Computed values

At the r2SCAN+rVV10 level, TlCuOsCl6 in C2 shows a Js of 0.099 T. At the DFT (r2SCAN) level, La3Ir in Cmcm shows a Js of 0.021 T and a Fermi-level spin polarization of 4 %. At the DFT (r2SCAN) level, MnPtCuGa in F-43m shows a Js of 0.85 T and a Fermi-level spin polarization of -15 %. According to DFT (r2SCAN), FeNiSn4 in P4/mcc has a Js of 0.22 T and a Fermi-level spin polarization of 34 %. At the DFT (r2SCAN) level, K3Li2TlF9 in P-3m1 shows a Js of 0.056 T and a Fermi-level spin polarization of -74 %. According to r2SCAN+U, Sr3AcMn2O8 in Amm2 has a Js of 0.43 T and a Fermi-level spin polarization of 100 %. According to r2SCAN+U+rVV10, MnSe2I12 in C2/m has a Js of 0.075 T and a Fermi-level spin polarization of 58 %. According to DFT (r2SCAN), La2Fe2In in P4/mbm has a Js of 0.38 T and a Fermi-level spin polarization of -2 %. At the DFT (r2SCAN) level, SrNi2Ir in R3m shows a Js of 0.12 T and a Fermi-level spin polarization of -43 %. According to r2SCAN+rVV10, Rb2U3S6 in C2/m has a Js of 0.28 T and a Fermi-level spin polarization of 100 %. At the r2SCAN+U level, Ba2FeNbO6 in P-3m1 shows a Js of 0.14 T. At the DFT (r2SCAN) level, Fe2Pt8Al in C2/m shows a Js of 0.61 T and a Fermi-level spin polarization of -28 %.